r2SCAN meta-GGA predicts that Au3PtSr2 (Pmm2) has a mean Bader charge (Sr) of 1.47 e, a mean Bader charge (Pt) of -0.91 e and a mean Bader charge (Au) of -0.68 e.